First-principles data

| Compound | Space group | Method | Result |
|---|---|---|---|
| CCr₂NpSi₂ | P4/mmm, tetragonal | DFT (r2SCAN) | absorption cross section per particle volume (C_abs/V) for a small sphere immersed in water, 400 to 700 nm 12 μm²/μm³; absorption cross section per particle volume (C_abs/V) for a small sphere immersed in water, 700 to 1350 nm 4.8 μm²/μm³ |
| NdO₃Tl | Ibca, orthorhombic | DFT (r2SCAN) | average volume per atom 16.2 Å³/atom |